Compound & Symmetry & Case & Theory & Remark & Result & observed \\
\hline
Ga4NP3 & P3m1 & uniaxial strain ε = +1% along [1-100] & r2SCAN meta-GGA & - & a 3.721 Å; c-axis length 12.13 Å; mass density 4.435 g cm⁻³; mean nearest-neighbor separation 2.204 Å; minimum distance from N to its nearest neighbors 1.961 Å; distance from N to its farthest first-shell neighbor 2.243 Å & - \\
CuMoO4-III & - & As_O (next to 1 Mo), on 1 of 16 sublattice sites & r2SCAN meta-GGA & not the ground state & a 4.827 Å; unit-cell parameter b 5.164 Å; c-axis length 5.955 Å; average nearest-neighbor distance at the doped site 1.763 Å; ΔV_atom/V_atom 9.453 % & - \\
rock-salt CsF & Fm-3m & - & r2SCAN meta-GGA & - & a 6.013 Å & a = 6.01 Å (cF8) \\
TiWRuC & P-6m2 & - & r2SCAN meta-GGA & - & a 2.958 Å; c-axis length 13.33 Å; mass density 11.34 g cm⁻³; mean nearest-neighbor separation 2.256 Å & - \\